Calculations on hexagonal SrCaNi4Sn2 (P-6m2, no. 187) with r²SCAN yield an absorption cross section per unit volume of a small sphere in water from 400 to 700 nm of 29 μm²/μm³ and an absorption cross section per unit volume of a small sphere in water from 700 to 1350 nm of 8.1 μm²/μm³.
Calculations on BaPdAg2Ga4 (R-3m) with r²SCAN yield an absorption cross section per unit volume of a small sphere in water from 400 to 700 nm of 18 μm²/μm³ and an absorption cross section per unit volume of a small sphere in water from 700 to 1350 nm of 4.7 μm²/μm³.
With r²SCAN, we obtain for NaCu3V4O12 (Im-3) an absorption cross section per unit volume of a small sphere in water from 400 to 700 nm of 15 μm²/μm³ and an absorption cross section per unit volume of a small sphere in water from 700 to 1350 nm of 9.6 μm²/μm³.
With r²SCAN, we obtain for rhombohedral ordered YGa1.5Al1.5 (R-3m, no. 166) an absorption cross section per unit volume of a small sphere in water from 400 to 700 nm of 11 μm²/μm³ and an absorption cross section per unit volume of a small sphere in water from 700 to 1350 nm of 3.3 μm²/μm³.
With r²SCAN, we obtain for monoclinic Mg2ZnInGa (P21/m, no. 11) an absorption cross section per unit volume of a small sphere in water from 400 to 700 nm of 8.3 μm²/μm³ and an absorption cross section per unit volume of a small sphere in water from 700 to 1350 nm of 2.6 μm²/μm³.
With r²SCAN, we obtain for TaFe (Pm-3m) an absorption cross section per unit volume of a small sphere in water from 400 to 700 nm of 10 μm²/μm³ and an absorption cross section per unit volume of a small sphere in water from 700 to 1350 nm of 5.0 μm²/μm³.
With r²SCAN, we obtain for monoclinic LaMg11Ni (C2/m, no. 12) an absorption cross section per unit volume of a small sphere in water from 400 to 700 nm of 14 μm²/μm³ and an absorption cross section per unit volume of a small sphere in water from 700 to 1350 nm of 3.4 μm²/μm³.
Calculations on tetragonal Pd7GaGe2 (I4/mmm, no. 139) with r²SCAN yield an absorption cross section per unit volume of a small sphere in water from 400 to 700 nm of 19 μm²/μm³ and an absorption cross section per unit volume of a small sphere in water from 700 to 1350 nm of 4.6 μm²/μm³.